According to PBEsol+DMFT, PtPdSi [Pnma] has an electronic specific-heat coefficient γ of 1.395 mJ/(mol K²). According to r²SCAN+U, ZnAlVO4 [Imma] has a vibrational contribution to the entropy at 50 K of 3.5 J/(mol K), a vibrational contribution to the entropy at 100 K of 18.2 J/(mol K), a vibrational contribution to the entropy at 200 K of 61.6 J/(mol K), a vibrational contribution to the entropy at 298 K of 105.0 J/(mol K), a vibrational contribution to the entropy at 600 K of 206.5 J/(mol K) and a vibrational contribution to the entropy at 1000 K of 290.5 J/(mol K). At the PBEsol+DMFT level, MoPt2-type VNi₂ (+4.5% shear strain between [010] and [100]) shows an electronic specific-heat coefficient γ of 8.529 mJ/(mol K²). At the PBEsol+DMFT level, RhPt₃ [Pm-3m] shows an electronic specific-heat coefficient γ of 20.632 mJ/(mol K²). According to r2SCAN, LaPtAsO [P4/nmm] has an energy above hull (E_hull) of 46 meV/atom, an atomization energy per atom of 5.87 eV per atom, a DOS at the Fermi level of 0.35 per eV per atom, a band-structure Sommerfeld coefficient γ_band of 3.28 mJ/(mol K²), a mass per unit volume of 9.39 g/cm^3 and a ΔE_f with SOC of -2.025 eV per atom. According to r2SCAN, Hf2ZrNiPt2Al3 [Amm2] has an energy above hull (E_hull) of 3 meV/atom, an atomization energy per atom of 6.00 eV per atom, a DOS at the Fermi level of 0.21 per eV per atom, a band-structure Sommerfeld coefficient γ_band of 4.50 mJ/(mol K²), a mass per unit volume of 10.69 g/cm^3 and a ΔE_f with SOC of -0.978 eV per atom. According to PBEsol+DMFT, Ta₂TiVN₄ [P4mm] has an electronic specific-heat coefficient γ of 13.328 mJ/(mol K²). According to r²SCAN+rVV10, YTe [P6₃/mmc] has an energy above hull (E_hull) of 62 meV/atom, an atomization energy per atom of 4.94 eV per atom, a DOS at the Fermi level of 0.25 per eV per atom, a band-structure Sommerfeld coefficient γ_band of 1.16 mJ/(mol K²), a mass per unit volume of 6.14 g/cm^3 and a ΔE_f with SOC of -1.508 eV per atom.